Calculated properties

Task: estimate the SG4 result for CaCdOSe (P63mc) (remark: doubtful).
Answer: mean electronic relative permittivity 6.033 and long-wavelength refractive index (mean over directions) 2.456

Task: estimate the r2SCAN+rVV10, from the optical spectrum result for Pd3Ag5 (Cmmm).
Answer: plasma energy of the free electrons 6.74 eV